Simulation summary

| formula | space group | case | functional | refractive index at 193 nm | 193 nm extinction coefficient |
|---|---|---|---|---|---|
| BiLuO2Y | Cmmm, no. 65 | 1/1 superlattice | DFT (PBEsol) | 1.460 | 1.510 |